Simulation summary

Calculations on SrY<sub>4</sub>Rh<sub>5</sub> [P4/mmm, no. 123] with r2SCAN yield a lattice constant a of 3.446 Å, a lattice constant c of 17.32 Å, a density of 7.729 g/cm³, a mean distance to the nearest neighbour of 2.937 Å and a shortest distance between two atoms of 2.860 Å.